Calculated properties

Task: estimate the LDA result for the (11-20) surface of YScAsTe in R3m (10.0 Å film) (remark: doubtful: it includes the strain energy of another functional's geometry).
Answer: surface energy σ 1.2 J/m^2

Task: estimate the r2SCAN result for the (10-2) surface of chondrodite (Mg5Si2O8F2).
Answer: surface energy σ 1.3 J/m^2

Task: estimate the PET-OMAD-S (machine-learned potential) result for the (11-20) surface of SrPt2Si (strontium platinum silicide) in P6222 (7.2-Å-thick slab).
Answer: surface energy σ 1.5 J/m^2

Task: estimate the r2SCAN result for intermetallic LaAg3Al2 (11-21) in P6/mmm (terminated by a half-occupied layer of Ag, with LaAg2Al2 beneath).
Answer: surface energy σ 1.0 J/m^2